At the DFT (r2SCAN) level, La4Rh2Ga [Cc] shows a C46 of 0.6 GPa.
At the DFT (r2SCAN) level, BaCuAl [P213] shows a C11 of 65.8 GPa, a C12 of 30.7 GPa and a C44 of 20.8 GPa.